First-principles data

r2SCAN+rVV10 gives P63/mmc Ti(10-10) on F-43m CdTe(110) a shortest distance across the interface of 2.75 Å and an interfacial dipole of -0.27 eV.